Calculated properties

NiSr2TeO6 (space group I4/m) | r2SCAN+U | mean Ni spin moment together with the spin it induces in its surroundings: 2 Bohr magnetons
Cd4Te3O11(TeO3) (space group P-1) | DFT-r2SCAN | E_form: -1.22 eV atom⁻¹
CsCl-type rubidium iodide (space group Pm-3m) | r2SCAN+rVV10 | Bader partial charge averaged over Rb sites: 0.82 e | Bader partial charge averaged over I sites: -0.82 e
KCuC2 (space group P42/mmc) | DFT-r2SCAN | K-site V_zz: 0.43 ×10²¹ V/m² | η of the EFG at K: 0.00 | K quadrupolar coupling constant C_Q (absolute value): 0.625 MHz | highest nuclear quadrupole resonance frequency of potassium: 0.312 MHz | Cu-site V_zz: -19.0 ×10²¹ V/m² | η of the EFG at Cu: 0.12
NiMg4Sb (space group Immm) | DFT-r2SCAN | free-carrier plasma energy without interband screening: 3.87 eV | minimum unscreened ħω_p over polarizations: 2.95 eV | lowest plasmon excitation energy: 12.72 eV | plasmonic FOM (−Re ε/Im ε) at 633 nm: 0.11 | solar absorptance α_s (opaque): 40 % | luminous transmittance of a 10 nm thick film: 18 %
Li4BeN2 (space group R-3m) | DFT-r2SCAN | elastic tensor component C11: 146 GPa | elastic tensor component C12: 28.8 GPa | elastic tensor component C13: 21.4 GPa | elastic tensor component C33: 236 GPa | elastic tensor component C44: 39.2 GPa | elastic tensor component C14: -20.1 GPa
SrAu2S2 (space group I41/amd), Li on Sr's site | r2SCAN+rVV10 with HSE06 band edges | transition level ε(0/-) measured from the VBM: 0.05 eV | transition level ε(0/-) measured down from the CBM: 2.37 eV
Zn8Zr3Y (space group P3m1) | DFT-r2SCAN | E_form: -0.34 eV atom⁻¹
Tm2H4S (space group R-3m) | DFT-r2SCAN | Bader partial charge averaged over Tm sites: 1.92 e | Bader partial charge averaged over H sites: -0.63 e | Bader partial charge averaged over S sites: -1.32 e
Li2Tl2STe3 (space group C2) | r2SCAN+D3(BJ)-ATM | atomic volume: 30.8 A^3/atom
MoLuO4 (space group C2/c) | DFT-HSE06 | calculated minimum direct energy gap: 1.59 eV
Al2SnB2O6F2 (space group I41/amd), substitutional Cl impurity at the O site, site 32i at 0.1 0.13 0.72, in the growth that favours it most | r2SCAN with HSE06 band edges | E_f(q = +1, E_F = E_VBM): -0.26 eV | E_f(q = 0, E_F = E_VBM): 3.40 eV | E_f(q = -1, E_F = E_VBM): 7.09 eV | E_f(q = -2, E_F = E_VBM): 12.47 eV
L12 Tl3Y, dilute Mn impurity | DFT-r2SCAN (remark: it replaces Tl; with a chemical potential of -0.07 eV for the replaced atom) | dissolution energy from the elemental solute: 0.56 eV
MoO5P (space group P4/n), (001) face, top layer O, then Mo and 4 O | r2SCAN+U+rVV10 | shift of the outer O atoms toward the vacuum, relative to the slab midplane: 0.10 Å
UNa2F6 (space group Immm) | r2SCAN+U | average on-site IFC (Na): 41 N/m | average on-site IFC (U): 418 N/m | average on-site IFC (F): 95 N/m
SbS2 (space group C2/m), (001) surface, ending in S over Sb, from the bulk band edges | r2SCAN+rVV10 | CBM depth below vacuum: 3.92 eV
ordered Mg0.5Zn0.5Se (space group Pmc21), missing Se atom, site 2a at 0 0.17 0.38 | r2SCAN+rVV10 with HSE06 band edges | ZPL energy for electron capture by the +1 charge state: 1.53 eV | E_rel (e⁻ capture at q = +1): 1.00 eV | mean phonon energy ħω for electron capture at q = +1: 16 meV | lower bound on the electron–phonon coupling strength (Huang–Rhys S) for electron capture at defect charge +1: 61.7 | classical barrier for nonradiative electron capture in the +1 charge state: 0.07 eV
Sn2PbLi8 (space group R-3m) | DFT-r2SCAN | CIE L*: 65 | a* value: 3 | b*: -5 | chroma C*: 6
Ag5Zr (space group P4/mmm), (110) face, 6.2 Å film | DFT-r2SCAN | ⟨d_NN⟩: 2.865 Å | slab thickness d between the centres of the outermost atoms: 4.120 Å | minimum interatomic distance: 2.833 Å
AuCa6Sb2 (space group P-62m) | r2SCAN+rVV10 | ρλ product along the least favorable axis: 621 ×10⁻¹⁶ Ω m²
Sc2SSe2 (space group Immm) | DFT-PBEsol | Debye temperature derived from elastic moduli: 344.6 K
Ti6Fe5Zn (space group Immm) | DFT-r2SCAN | Drude plasma energy ħΩ_p: 3.77 eV | √⟨v_F²⟩: 3.46 ×10⁵ m/s | ρ·λ: 13.4 ×10⁻¹⁶ Ω m² | smallest principal plasma frequency: 3.33 eV | largest principal plasma frequency: 4.22 eV | product of resistivity and electron mean free path along the most favourable axis: 11.4 ×10⁻¹⁶ Ω m²
sillimanite (Al2SiO5), interstitial H, in the growth that favours it most | r2SCAN with HSE06 band edges | formation energy ΔE_f with the Fermi level at the center of the bandgap: 1.74 eV
SnGeSe2 (space group Pm), -1.5% uniaxial strain along [010] | HSE06@PBE | calculated minimum direct band gap: 1.327 eV
melt-quenched amorphous Ta2O5-SiO2-Nb2O5 (molar ratio 69.6:26.1:4.3) | DFT-r2SCAN (remark: a learned potential made the glass) | static relative permittivity: 14.681
ordered RbIn0.5Ga0.5Br3 (space group Fm-3m) | r2SCAN+rVV10 shifted to the HSE06 gap | long-wavelength refractive index: 2.23 | electronic part of the relative permittivity (ε_el): 4.95 | 589 nm refractive index: 3.06 | E_onset (direct absorption, α = 1/μm): 2.03 eV | calculated absorption onset energy minus bandgap: 0.82 eV | E_onset (direct absorption, α = 10/μm): 2.03 eV
Hg1212 (Hg1212) | DFT-r2SCAN | E_form: -1.89 eV atom⁻¹
melt-quenched amorphous SiO2-Na2O (molar ratio 82.4:17.6) | r2SCAN+rVV10 (remark: a learned potential made the glass) | mean Z*_Na: 1.06 e | mean Z*_O: -1.60 e | mean Z*_Si: 3.09 e
ordered Hg0.4Zn0.6S0.4Te0.6 (space group R3m) | DFT-PBEsol | softest optical mode frequency at q = 0 (negative if unstable): 19.00 1/cm
MgBa2As2 (space group Cmc21), substitutional Se impurity at the As site, site 4a at 0 0.44 0.8, in the growth that favours it most | r2SCAN+rVV10 with HSE06 band edges | formation energy ΔE_f with the Fermi level at the center of the bandgap: 0.26 eV
Ga5NiY3 (space group P-62m) | DFT-r2SCAN | Drude plasma energy ħΩ_p: 2.69 eV | √⟨v_F²⟩: 4.53 ×10⁵ m/s | ρ·λ: 32.7 ×10⁻¹⁶ Ω m² | smallest principal plasma frequency: 2.49 eV | largest principal plasma frequency: 2.78 eV | product of resistivity and electron mean free path along the most favourable axis: 32.0 ×10⁻¹⁶ Ω m²
CuIrTi (space group Cmcm) | DFT-PBEsol | E_form: -0.49 eV atom⁻¹